Formula & Space group & Theory & Volume of the unit cell (6 atoms) [Å³] \\
\hline
Ba5Ca & P-62m & r2SCAN+SOC & 368.3 \\